First-principles data

## cubic NaClO₃
r²SCAN results
bulk modulus K: 31 GPa
experimental value: bulk modulus 25.89 GPa (cubic, 298 K, adiabatic, from single-crystal constants, resonance)

## Nb₁₂Si₁₁B in Amm2
GGA-PBEsol results
bulk modulus K: 201 GPa

## Cu₂MgZrO₄ in C2/m
r²SCAN results
bulk modulus K: 132 GPa

## AlLaSn in P6₃/mmc
GGA-PBEsol results
bulk modulus K: 66 GPa

## TlAgAlOF₅ in Imma
r2SCAN+rVV10 results
bulk modulus K: 40 GPa

## Ni5MnSe8 in F-43m
r²SCAN results
bulk modulus K: 78 GPa

## Ti3Cu4Zn in P4/mmm
r²SCAN results
bulk modulus K: 138 GPa

## WNi3 in P63/mmc
GGA-PBEsol results
bulk modulus K: 268 GPa